First-principles data

Crystal & Symmetry & System & Functional & Remark & Result \\
\hline
Tm5PdGe2 & Cmcm & - & revTPSS & - & average volume per atom 23 Å³/atom \\
ordered Mg$_{0.8}$Cd$_{0.2}$Te & P3m1 & - & r2SCAN+rVV10 & - & band gap pressure coefficient 83.2 meV/GPa; theoretical band gap volume deformation potential -3.27 eV; theoretical change in the smallest direct energy gap per unit volumetric strain -3.27 eV; bulk modulus (K) 39.2 GPa \\
Sn$_7$Cu$_2$La$_6$ & C2/m & Mössbauer signal from 119Sn nuclei & DFT (r2SCAN) & - & ⟨δ⟩ relative to CaSnO$_3$ or SnO$_2$ 1.97 mm/s \\
NiKO$_2$ & C2/m & - & r2SCAN+U & - & shear modulus 20 GPa; Young's modulus 51 GPa \\
Al$_2$Ga$_4$As$_3$Sb$_3$ & P3m1 & - & SG4 & - & B$_0$ 60 GPa \\
ordered W$_{0.5}$Mo$_{0.5}$Si$_2$ & P4/mmm & - & the bands' velocities (r2SCAN, with PBEsol's spin-orbit correction) & - & r2SCAN plasma frequency 2.37 eV \\
CaTe$_2$ & I4/mcm & - & r2SCAN+rVV10 & - & Pugh ratio (K/G) 1.66; longitudinal wave speed c$_L$ 3.74 km/s; sound velocity v$_T$ (shear mode) 2.16 km/s; average sound velocity 2.40 km/s; Θ$_D$ 228 K; lower limit of lattice thermal conductivity 0.46 W m⁻¹ K⁻¹ \\
sulvanite-type copper vanadium telluride(311) & P-43m & - & DFT (r2SCAN) & may be polar & E$_{surf}$ 0.5 J/m^2 \\
RhScP & P-62m & - & DFT (r2SCAN) & - & ħω_p 2.87 eV; root mean square (RMS) electron velocity on the Fermi surface 2.85 ×10⁵ m/s; ρ$_{0λ}$ product 18.8 ×10⁻¹⁶ Ω m²; ω$_p$,min 2.14 eV; ħω_p (max) 3.96 eV; product of resistivity and electron mean free path along the most favourable axis 11.9 ×10⁻¹⁶ Ω m² \\
Rb3NaCo2Cl8 & P-3m1 & - & r2SCAN+U+rVV10 shifted to the HSE06 gap & - & direct absorption onset at α = 1 μm⁻¹ 4.64 eV; theoretical absorption onset relative to the band gap 0.07 eV; direct absorption onset at α = 10 μm⁻¹ 4.98 eV; absorption coefficient at 589 nm from direct transitions 0.00 per μm; ideal solar conversion efficiency of a 0.5 micron thick PV cell without phonon-assisted absorption 0.0 % \\
Cu$_2$RhSc & P1 & ISPIN = 1 & DFT (r2SCAN) & - & enthalpy of formation -0.4 eV/atom \\
Li$_8$SiO$_6$ (octalithium silicate) & P6$_3$cm & (10-10) slab, Li-terminated, with LiO beneath & DFT (r2SCAN) & - & E$_{surf}$ 0.9 J/m^2 \\